{"formula": "RhCuAg2", "sg": "P4/mmm", "xc": "DFT (PBEsol)", "elastic stiffness c12 [GPa]": 112.3, "elastic stiffness c13 [GPa]": 138.9, "elastic stiffness c33 [GPa]": 186.2, "elastic stiffness c44 [GPa]": 75.12, "largest on-site spin moment [μ_B]": 0.359, "polarization-averaged intraband plasma energy [eV]": 5.915}